Task: estimate the r²SCAN result for Y3ON (C2/m).
Answer: magnetic moment per formula unit 0.00 μB